Computed values

compound & symmetry & case & functional & remark & result \\
\hline
Nb$_4$Mo$_3$Pt & Pmmm & - & r²SCAN & - & lowest optical phonon at the zone centre (negative if imaginary) 89.47 cm⁻¹ \\
CdZn$_2$SeTe$_2$ & C222 & neutral Se-site vacancy, 24-atom cell, from the pure elements & GGA-PBEsol & - & defect formation energy 3.24 eV \\
ordered Ga$_{0.5}$Al$_{0.5}$N & Pmmn & +1.5% shear strain between [010] and [001] & GGA-PBEsol & - & energy relative to the unstrained cell 1.593 meV/atom; shear stress 3.840 GPa \\
NH4AgMoS4 & I-4 & - & r2SCAN and r2SCAN+rVV10 & has imaginary modes & electronic permittivity 5.60; refractive index 2.37; birefringence 0.268; reflectance below the gap 0.165; electronic polarisability 26.0 Å³ per formula unit; highest polar longitudinal frequency 3372 cm-1 \\
C26H26S2 & P-1 & at 4 GPa & r2SCAN+D3(BJ) & without LO-TO splitting & top optical phonon 3258 cm-1 \\
chalcopyrite CdSnP$_2$ & I-42d & - & GGA-PBEsol & - & hole mass (harmonic mean over directions) 0.088 m_e \\
Sr$_2$Ir$_3$PdAs$_4$ & P-4m2 & - & r²SCAN & - & mean Bader charge (Sr) 1.41 e; mean Bader charge (Ir) -0.69 e; mean Bader charge (Pd) -0.25 e; mean Bader charge (As) -0.12 e \\
NiCr$_3$O$_6$ & Pc & - & r2SCAN+U & - & largest atomic moment 2.30 μB; magnetisation 0.00 T; size of the spin polarisation at Fermi level 0.00 %; lead of parallel spins over the best other order -8.4 meV per magnetic atom \\
PbTcF$_6$ & C2/m & - & r²SCAN & - & distance to the next valence band of its spin 0.00 eV \\
MgNi3In2 & Cmmm & - & r²SCAN & - & states at the Fermi level per eV per atom of its element (Ni 3d) 0.63; states at the Fermi level per eV per atom of its element (In 5s) 0.056; states at the Fermi level per eV per atom of its element (In 5p) 0.31 \\
K$_2$YPuO$_4$ & P2/m & - & r²SCAN & - & mean electron mass 14.00 m_e \\
SrCa3Zn8 & R3m & - & r²SCAN & - & wavelength (dip in reflectance) 540 nm; reflectance (dip in reflectance) 69 % \\